DFT results

At the GFN1-xTB (tight binding) level, Sn2SiGe7 in Cm shows a unit cell volume of 508.5 Å³, a number of formula units Z of 2 and a volume per atom of 25.42 Å³.